Computed values

We ran r2SCAN on Ca₂Ga₄Ir₅ (Fmmm, orthorhombic) and found that its DOS at EF with SOC is 0.70 per eV per atom. We ran r²SCAN+rVV10 on NdTe₃ (neodymium tritelluride) (Cmcm, orthorhombic) and found that its DOS at EF with SOC is 0.24 per eV per atom. When CHf₂Ni₂Rh₄ (I4/mmm, tetragonal) is calculated with r2SCAN, the DOS at EF with SOC is 0.02 per eV per atom and the cohesion energy calculated with SO coupling is 6.20 eV per atom. We ran r2SCAN on AlPt₄Sc₂Sn (Amm2, orthorhombic) and found that its DOS at EF with SOC is 0.30 per eV per atom. When Ba₂GaTe₄ (P2₁/m, monoclinic) is calculated with r²SCAN+rVV10, the DOS at EF with SOC is 0.07 per eV per atom. When PtTa₆V (Pm-3, cubic) is calculated with r2SCAN, the DOS at EF with SOC is 0.82 per eV per atom and the cohesion energy calculated with SO coupling is 7.13 eV per atom. We ran r2SCAN on Ag₂SnZn (P4/mmm, tetragonal) and found that its DOS at EF with SOC is 0.32 per eV per atom. We ran r2SCAN on TaVSn (I4mm) and found that its DOS at EF with SOC is 0.38 per eV per atom.